Calculated properties

formula, symmetry, case, functional, remark, result, expt.
PtNi2Al3, No. 123, "Pb_{Al} (14-fold site), substituted fraction x = 1/12", HSE06, -, DOS near EF (about ±0.4 eV) 0.277 states/eV per atom, -
SrZnPF, No. 129, "V_{Sr}, at the defect's most favorable μ limit", r2SCAN with HSE06 band edges, -, midgap formation energy 1.88 eV, -
SrAlIO6, No. 149, -, r2SCAN, -, magnetic moment 0.0 μB per atom, -
YbMgGa4, No. 187, -, r2SCAN, -, ρλ along the worst axis 55.6 ×10⁻¹⁶ Ω m², -
Hf4NbN5, No. 87, "neutral V_{N} (next to 5 Hf and 1 Nb), pure-element reservoirs, 30-atom supercell", WC, doubtful: it includes the strain energy of another functional's geometry, defect formation energy 3.9 eV, -
K2Ge(IO3)6, No. 148, "V_{O}, at (0.06, 0.54, 0.12), Wyckoff 18f", HSE06, further charges may be stable, trap level Et − Ev (0/2+) 1.73 eV; trap depth Ec − Et (0/2+) 2.80 eV, -
Cu2HgSnSe2S2, C2, "(110) surface, ending in half a plane of Hg over Se and, on the other side, ending in half a plane of Hg over S", r2SCAN, -, mean specific surface energy 0.40 J m-2; isotropic part of the mean tensile surface stress -0.1 N/m, -
HfTa2N4, No. 63, -, r2SCAN, -, electronic density of states N(EF) with SO coupling 0.36 per eV per atom; cohesive energy including spin-orbit coupling 7.18 eV per atom, -
BaGa2Te4, No. 125, at a temperature of 600 K, r2SCAN+rVV10, -, phonon frequency below which 50% of the heat is carried for a grain size of 100 nm 32 1/cm; phonon frequency below which 90% of the heat is carried for a grain size of 100 nm 97 1/cm, -
Y4OsBr4, No. 15, -, r2SCAN and r2SCAN+rVV10, -, static dielectric constant κ 13, -
Be2GeSiN4, I-42m, -, r2SCAN, -, optical dielectric constant calculated with r2SCAN 4.58, -
"Cmcm InPO4(112) on F-43m ZnS(110), fit 2", -, -, r2SCAN+rVV10 with HSE06 band edges, -, valence-band edge of InPO4 above that of ZnS -2.28 eV; conduction-band edge of InPO4 above that of ZnS -1.16 eV, -
B2 PdCu, Pm-3m, "Mg substituting for Cu, 1 in 16", LDA, doubtful: it includes the strain energy of another functional's geometry, substitutional energy -1.7 eV, -
SrIrIn5, P4/mmm, -, r2SCAN, -, iridium 5d occupation number per atom 8.2; Ir 5d-band center vs. EF (occupied states) -2.48 eV; indium 5s occupation number per atom 1.2; In 5s-band center vs. EF (occupied states) -5.43 eV; indium 5p occupation number per atom 2.0; In 5p-band center vs. EF (occupied states) -2.93 eV, -
Y7Rh2Te2, No. 44, -, r2SCAN, -, reflectance at a wavelength of 450 nm 37 %; reflectance at a wavelength of 550 nm 36 %; reflectance at a wavelength of 633 nm 45 %; reflectance at a wavelength of 650 nm 46 %, -
Y(SH)2Cl, No. 11, -, DD-RSH-CAM with spin-orbit coupling, -, calculated DD-RSH-CAM Eg(min. direct) − Eg(fundamental) 0.00 eV, -
Ti7NbN8, No. 225, -, r2SCAN, -, mean coefficient of linear thermal expansion at 1000 K 9.8 ppm/K; mean coefficient of linear thermal expansion at 1300 K 10.0 ppm/K, -
VSe, No. 194, under biaxial strain of -1.6% in the (0001) plane, LDA+SOC, not the ground state, DOS near EF (about ±0.2 eV) 1.331 states/eV per atom; max. atomic spin moment ms 2.007 μB; magnitude of the largest atomic orbital magnetic moment 0.044 μB, -
KLaO2(10-14)/SrAl4O7(110) junction, -, -, r2SCAN+rVV10 with HSE06 band edges, -, valence-band edge of KLaO2 above that of SrAl4O7 0.79 eV; conduction-band edge of KLaO2 above that of SrAl4O7 0.33 eV, -
YAu on α-Ga2O3(0001), -, -, r2SCAN, -, interfacial energy -5.37 J m-2, -
TiVGaN, No. 186, (10-10) surface, PBEsol, -, vacuum work function 3.9 eV, -
LaYCu10, Pmmm, -, r2SCAN, -, calculated density 7.95 g cm⁻³; energy above the lowest-energy combination of other phases -2 meV/atom; energy of cohesion 4.08 eV per atom; D(EF) 0.52 per eV per atom, -
Rb2InNpBr6, No. 14, -, r2SCAN+U, -, formation energy relative to the convex hull 32 meV/atom; calculated density 4.22 g cm⁻³, -
Sc2Sn5Ge, Amm2, -, r2SCAN, -, volume 24 Å³ per atom, -
V3O7, No. 15, -, r2SCAN+U, -, root-mean-square displacement of V along one axis at 298 K 0.070 Å; root-mean-square displacement of O along one axis at 298 K 0.101 Å, -
CrTiF8, No. 92, -, r2SCAN+U+rVV10, -, volume 12 Å³ per atom, -
LaAgTe2, No. 14, -, r2SCAN+rVV10, -, specific heat capacity at constant volume cV (T = 298 K) 0.195 kJ/(kg K), -
hexagonal BN, No. 194, "zinc interstitial migration, neutral", HSE06, -, energy barrier for migration within the (0 0 1) plane 0.06 eV, -
tetragonal BiOBr, -, r2SCAN+rVV10 optimized structure, B3LYP, it relaxed far from the starting structure, calculated energy gap 3.5 eV, "band gap 2.7 eV (matlockite, approximate value)"
In2Al2PAs3, P-4m2, "+2% biaxial strain in the (110) plane, other dimensions held", HSE06, -, calculated Eg (direct) 1.338 eV; strain energy 9.278 meV/atom; direction-averaged in-plane stress σip (positive for tension) 2.862 GPa, -
β-Al2TiO5, No. 63, -, r2SCAN, -, optical dielectric constant calculated with r2SCAN 3.85, -
a-Al0.59Sc0.41O1.327N0.115, -, -, r2SCAN+rVV10, a learned potential made the glass, mass density (ρ) 3.477 g cm⁻³; Young modulus 154.742 GPa; avg. CN of cations 5.061; average bond length 1.961 Å; formation energy E_f -3.302 eV per atom, -